Computed values

## In0.625Ga0.375As0.6875Sb0.3125/AlSb on InAs(001)
HSE06 with spin–orbit coupling results
valence-band edge of In0.625Ga0.375As0.6875Sb0.3125 above that of AlSb: 0.087 eV
calculated Eg(AlSb): 1.419 eV

## Ba2PoF8 (space group Imm2)
DFT-r2SCAN results
calculated band gap: 5.4 eV

## Ru2Nb2Ti3 (space group R-3m)
DFT-r2SCAN results
average energy of a set of vacancies: 1.91 eV

## Au4Mg2CaSr (space group R-3m)
DFT-r2SCAN results
density of states at the Fermi energy: 0.42 per eV per atom

## GaInMg2Sc2 (space group P-6m2)
DFT-r2SCAN results
L* value: 72
CIELAB a*: 8
CIELAB b*: 2
CIELAB chroma C*: 8

## ZnSc2S4 (space group Fd-3m), Li on Zn's site, in the growth that favours it most
r2SCAN with HSE06 band edges results
midgap formation energy: 0.41 eV

## (N2H5)4(P4O12) (space group P-1)
r2SCAN+rVV10 results
elastic stiffness constant C45: 1.5 GPa
elastic stiffness constant C46: 0.2 GPa
elastic stiffness constant C56: 3.9 GPa

## Ti6BaO13 (100) (space group P-1), top layer O, then O and TiO
DFT-r2SCAN results
change in distance of the outermost O atoms from the slab midplane on relaxation: -0.01 angstrom

## Ga5In3Se5S3 (space group P3m1), under 3 GPa
rVV10 results
remark: without LO-TO splitting
top zone-centre optical mode: 313 cm-1

## SnFeSbO6 (space group P4_2nm)
r2SCAN+U results
O c-axis RMS displacement at 298 K: 0.062 angstrom
u_rms of O perpendicular to c at 298 K: 0.077 angstrom

## BaAs2S4 (space group P2_1/c)
r2SCAN+rVV10 results
electron effective mass along the b axis: 0.93 m0
electron effective mass m* parallel to the reciprocal axis a*: 1.1 m0
effective mass of electrons along the crystallographic c axis: 2.8 m0

## Cu2GeTe3 (space group Imm2)
r2SCAN+rVV10 results
elongation of the equilibrium morphology: 1.05
degree of flatness of the equilibrium particle shape: 1.052
weighted surface energy of the Wulff shape: 0.49 J/m2
energy of formation of a 5 nm nanocrystal: 0.005 eV atom⁻¹
Wulff crystal sphericity: 0.95

## AlNb4C2 (space group Cmcm)
DFT-r2SCAN results
minimum over directions of the phonon-limited resistivity ρ at 300 K (r2SCAN, with SOC correction if any): 25.22 μΩ·cm

## In2Ni3Mg (space group Cmmm)
DFT-r2SCAN results
L* value: 70
CIELAB a*: 2
CIELAB b*: 7
CIELAB chroma C*: 7

## Mg3Sr2Si4 (space group C2/m)
DFT-r2SCAN results
density of states at the Fermi energy: 0.28 per eV per atom

## Cr4NiZnO8 (space group Cm)
r2SCAN+U shifted to the HSE06 gap results
photon energy at which the direct absorption coefficient reaches 1 μm⁻¹: 3.91 eV
calculated optical absorption onset relative to Eg: 0.04 eV
photon energy at which the direct absorption coefficient reaches 10 μm⁻¹: 4.73 eV
direct optical absorption coefficient α at λ = 589 nm: 0.00 per μm
η_max of an ideal 0.5 μm thick solar cell (direct transitions only): 0.1 %